Computed values

Nb2PdGa3 in P6_3/mmc, no. 194
functional: r2SCAN
V/N: 15.4 Å^3/atom

NiPd5In2 in P4/mmm, no. 123, double counting: fixed, kelvin: 600
functional: PBEsol+DMFT at 600 K with a fixed double counting, paramagnetic
calculated paramagnetic-phase band gap from dynamical mean-field theory: 0.0 eV
largest long-lived local moment of the paramagnet along a single axis from dynamical mean-field theory: 0.60 μB
largest equal-time local moment ⟨m_z²⟩^(1/2) from dynamical mean-field theory (DMFT): 1.05 μB

In14NbTe14 in P-1, no. 2
functional: r2SCAN+rVV10
remark: the magnetic order is undecided
net magnetization: 0.10 μB/atom

tantalum trisulfide (TaS3) in P2_1/m, no. 11
functional: r2SCAN+rVV10
worst-axis ρ_0λ: 129 ×10⁻¹⁶ Ω m²

AlSiCN in P3m1, no. 156, point defect Bi_{Si}, 1 in 18
functional: r2SCAN
a-axis length: 3.111 Å
cell parameter along the c axis: 5.068 Å
average nearest-neighbor distance at the 4-coordinate dopant site: 2.210 Å
relative variation of the volume per atom: 2.228 %

Au4InAl in C2/m, no. 12
functional: r2SCAN
average Au Bader charge: -0.68 e
average In Bader charge: 0.89 e
average Al Bader charge: 1.82 e

Cs2LaPuO6 in Fm-3m, no. 225
functional: HSE06
calculated band-gap energy: 3.04 eV

BaAg3Al5 in Cmcm
functional: r2SCAN
main component V_zz of the EFG tensor at Ba: -0.48 ×10²¹ V/m²
quadrupole asymmetry parameter for barium: 0.78
size of the Ba NMR quadrupolar coupling C_Q: 2.74 MHz
highest nuclear quadrupole resonance frequency of barium: 1.50 MHz

alpha-quartz silica, Zr_{Si}–v_{Si}
functional: HSE06
remark: Zr_Si–v_Si can rearrange into a lower defect
E_bind (Zr_{Si}× + v_{Si}× → (Zr_{Si}–v_{Si})×, positive means attraction): 2.50 eV
E_bind (Zr_{Si}× + v_{Si}′ → (Zr_{Si}–v_{Si})′, positive means attraction): 4.27 eV

Rb2EuGaSi4O12 in C2/c, no. 15
functional: r2SCAN
μ_Eu: 5.93 μB

interface between ScB2 and GaN (10-10)
functional: r2SCAN
interface energy E_int: 0.24 J m-2

Ba3CaB24 in P4/mmm, no. 123
functional: r2SCAN
elastic shear modulus: 124 GPa
tensile modulus: 292 GPa
Poisson's ratio: 0.18
mass density: 3.89 g/cm3
bulk modulus (K): 151 GPa
A^U: 0.72

Mn3NiAs2 in Pmc2_1, no. 26
functional: r2SCAN
V/N: 14.9 Å^3/atom

hafnium titanate (HfTiO4) in P-1, no. 2
functional: r2SCAN
Frohlich parameter (hole): 2.8
electron Fröhlich coupling constant: 4.8

C14H16N2S2 in P2_1/c, no. 14
functional: r2SCAN+rVV10
electron effective mass m_n* (density of states): 2.0 m_e
conduction band effective density of states N_c at 300 K: 7.1e+19 cm^-3
energy separation to the next conduction band: 0.08 eV
valence-band hole effective mass: 16 m_e
valence band DOS mass: 14 m_e
VB effective density of states at 300 K: 1.3e+21 cm^-3

Rb2SnBrCl5 in I4mm, no. 107
functional: r2SCAN
mass density: 3.330 g/cm3
mean nearest-neighbour distance: 2.732 Å
a-axis length: 7.279 Å
cell parameter along the c axis: 10.29 Å
average Br nearest-neighbor distance: 2.602 Å
average Cl nearest-neighbor distance: 2.451 Å

titanium diphosphide (TiP2) in Pnma, no. 62
functional: r2SCAN
vibrational Helmholtz free energy at 50 K: 52 meV/atom
vibrational Helmholtz free energy at 100 K: 51 meV/atom
vibrational Helmholtz free energy at 200 K: 43 meV/atom
vibrational Helmholtz free energy at 298 K: 26 meV/atom
vibrational Helmholtz free energy at 600 K: -65 meV/atom
vibrational Helmholtz free energy at 1000 K: -244 meV/atom

Li4RuH5 in I4/m
functional: r2SCAN
relative mass loss Δm/m_0 for the first H2 release step: 0.75 %

Au5Cu4Ga2 (100) in C2/m, no. 12, 12.8 Å film
functional: GAM
remark: doubtful: it includes the strain energy of another functional's geometry
surface formation energy: 1.04 J m-2

Be17Zr2 in R-3m, neutral Zr vacancy, 38-atom cell, Be-rich
functional: HSE06
remark: doubtful: it includes the strain energy of another functional's geometry
defect formation enthalpy ΔH_f: 2.81 eV

Ag2HgGeS4 in I-42m, no. 121
functional: r2SCAN
in-plane electron effective mass m*_ab: 0.12 m_e
c-axis electron effective mass: 0.17 m_e

CoTe2 in P-3m1
functional: PBEsol with spin–orbit coupling
plasma energy ħω_p: 4.5 eV
square root of the mean-square Fermi velocity: 0.59 ×10⁶ m/s
electronic density of states N(E_F) for both spin directions: 0.48 per eV per atom
electron-phonon coupling strength: 0.47
transport electron-phonon coupling constant: 0.44
energy below which phonons contribute 50% of the transport coupling constant λ_tr: 12 meV

Sc4PdCu2Zn in R-3m, no. 166
functional: r2SCAN
distance between the nearest scandium and copper atoms: 2.78 Å
distance between the nearest scandium and palladium atoms: 2.81 Å
distance between the nearest scandium and zinc atoms: 2.85 Å

MgIr2Ga3 in Cmmm, no. 65
functional: r2SCAN
worst-axis ρ_0λ: 15.6 ×10⁻¹⁶ Ω m²

RuAl (110) on LiYF4 (101) (scheelite type)
functional: r2SCAN+rVV10
remark: this method failed a lab check: a work of adhesion's change between two substrates
work of interfacial separation per unit area: 0.49 J m-2
work of adhesion (limited to the metal's work of cohesion): 0.49 J m-2
wetting angle: 145 deg

Ni6In2C in P4/mmm, no. 123, point defect v_{Ni}× (12-fold site), 36-atom cell, from the pure elements
functional: MACE-MPA-0 (machine-learned potential)
defect formation enthalpy ΔH_f: 0.63 eV

Al2CS in I-42d, no. 122, point defect v_{Al}
functional: r2SCAN with HSE06 band edges
remark: further charges may be stable
(+2/+3) CTL above the VBM: 0.43 eV
(+2/+3) CTL below the CBM: 2.10 eV
(+1/+2) CTL above the VBM: 1.01 eV
(+1/+2) CTL below the CBM: 1.52 eV
(-1/+1) CTL above the VBM: 1.20 eV
(-1/+1) CTL below the CBM: 1.33 eV

Ag5In in R32, no. 155
functional: PBEsol
enthalpy of formation: -0.05 eV/atom

Sr2TiO(PO4)2 in Cc, no. 9
functional: r2SCAN
formation energy relative to the convex hull: 0.0 meV/atom
crystal binding energy relative to isolated atoms: 6.00 eV/atom
mass density: 4.18 g/cm3

BaCuAmSe3 in Cmcm, no. 63
functional: r2SCAN+rVV10
g(E_F): 0.46 per eV per atom

Zn3Se2Te in P3m1, no. 156
functional: Stillinger-Weber (force field)
frequency of the lowest Γ-point optical mode (negative values denote imaginary frequencies): 61.53 cm^-1

Nb2Pd8Pt in C2/m, no. 12
functional: r2SCAN
unscreened intraband plasma energy: 2.77 eV
minimum unscreened plasma energy over polarizations: 2.55 eV
lowest bulk plasmon energy: 9.12 eV
solar absorptivity of the opaque material: 37 %
luminous transmittance T_lum for a 10 nm thin film: 12 %
hyperbolic bandwidth: 0.00 eV